At the rVV10 level, barium zinc fluoride (Cmc2_1) shows a unit cell volume of 364.8 Å³, a number of formula units Z of 4 and a volume per atom of 15.20 Å³.

According to DFT (PBEsol), Sc2InGaN4 (Amm2) has a unit-cell volume of 220.1 Å³ and a number of formula units Z of 2.

According to r2SCAN meta-GGA, Hg4Mg2SeS5 (Cm) has a volume of the unit cell (24 atoms) of 609.8 Å³.

At the DFT (PBE) level, HfTiZr2S8 (C2/m) shows a cell volume (24 atoms) of 546.4 Å³ and a volume per atom of 22.77 Å³.

At the r²SCAN+U level, Cs2NiAuO4 (P-1) shows a unit cell volume of 374.6 Å³ and a number of atoms in the cell of 16.

According to r2SCAN meta-GGA, ordered ZrTa0.5Nb0.5O4F (P2) has a unit-cell volume (14 atoms) of 186.1 Å³ and a volume per atom of 13.29 Å³.

According to PBE+D3, rocksalt silver(I) fluoride (Fm-3m) has a volume of the conventional unit cell of 124.9 Å³ and a number of formula units Z of 4.

At the DFT (PBEsol) level, MgBa3O (Pm-3m) shows a unit-cell volume (Z = 1) of 166.2 Å³ and a volume per atom of 33.25 Å³.

According to r2SCAN meta-GGA, LaPdIn2Si (Imm2) has a unit cell volume of 222.1 Å³, a number of formula units Z of 2 and a volume per atom of 22.21 Å³.

According to r2SCAN meta-GGA, orthorhombic bismuth tantalate has a unit cell volume (24 atoms) of 332.9 Å³ and a volume per atom of 13.87 Å³.

At the r2SCAN meta-GGA level, WNiP (P-62m) shows a volume of the conventional unit cell (9 atoms) of 109.4 Å³.

According to r²SCAN+rVV10, Sn2CaF6 (P1) has a volume of the conventional unit cell (Z = 2) of 270.9 Å³.